Simulation summary

W<sub>2</sub>Tl<sub>6</sub>TeO<sub>18</sub> (space group P4<sub>2</sub>/mnm, #136) was studied in r2SCAN+rVV10 (remark: no self-trapped carrier was found), where its electron self-trapping energy equals 0.00 eV.